First-principles data

La2Ni3Zn (space group R-3m) was studied in DFT-r2SCAN, where its bulk modulus equals 91 GPa. Within DFT-HSE06, Y3Ru2In (space group P4/mmm) (+1% uniaxial strain along [100]) is found to have a density of states within about 0.2 eV of the Fermi level of 0.411 states/eV per atom, an energy relative to the unstrained cell of 0.694 meV/atom and a uniaxial stress, positive in tension of 1.319 GPa. Within MACE-MPA-0 (machine-learned potential), Ba<sub>3</sub>SrGe<sub>2</sub>O<sub>8</sub> (space group Amm2) (remark: without LO-TO splitting) is found to have a highest zone-center phonon of 608 cm⁻¹. Within DFT-r2SCAN, AcCo<sub>2</sub>Ni<sub>3</sub> (space group Pmma) is found to have a density of 9.56 g/cm³, an energy above competing phases of 119 meV/atom, a cohesive energy of 4.50 eV/atom and a states at Fermi level of 0.60 per eV per atom. Within DFT-r2SCAN, InSiSe<sub>3</sub> (space group P-31m) is found to have a magnetic moment of 0.0 μB per atom. Within DFT-r2SCAN, Y<sub>3</sub>Mg<sub>3</sub>PtCuGa (space group P-6) (remark: metallic, and in good metals electrons carry most of the heat) is found to have a bulk over shear modulus of 2.48, a longitudinal sound speed of 4.36 km/s, a transverse sound speed of 2.23 km/s, a mean sound speed of 2.50 km/s, a Debye temperature of 266 K and a minimum lattice thermal conductivity of 0.63 W/(m K). Within r²SCAN+U, MgMn<sub>5</sub>O<sub>8</sub> (space group I-4m2) (at 600 K) is found to have a cubic forces at classical thermal displacements percent of harmonic of 22, a four phonon percent of heat carrying phonons scattering of 10 and a tunnelling percent of conductivity of 11. Eu<sub>2</sub>BiSb<sub>2</sub> (space group Immm) (at 0.5 GPa) was studied in DFT-r2SCAN, where its magnetic moment equals 2.7 μB per atom.